Simulation summary

SrHfO3 (Pnma)
functional: r²SCAN
specific heat c at T = 300 K: 0.330 kJ/(kg K)

1T-TiS2 (P-3m1)
functional: r2SCAN+rVV10
specific heat c at T = 300 K: 0.608 kJ/(kg K)

HgMgSi2As4 (I-4, no. 82)
functional: r²SCAN
specific heat c at T = 300 K: 0.311 kJ/(kg K)

InAl3As4 (P-43m)
functional: r²SCAN
specific heat c at T = 300 K: 0.364 kJ/(kg K)

Lu3Ga5O12 (Ia-3d)
functional: r²SCAN
specific heat c at T = 300 K: 0.362 kJ/(kg K)